Calculations on Ti₃Mn₃H (space group Fd3̄m) (double counting: fixed, kelvin: 600) with PBEsol+DMFT at 600 K with a fixed double counting yield a magnetic-ion contribution to the states at the poorer edge of the DMFT gap (0 if there is no gap or a wide band sets it) of 0.0 %.

With r2SCAN, we obtain for LuPaO₄ (space group I4₁/amd) a formation energy per atom of -3.98 eV atom⁻¹.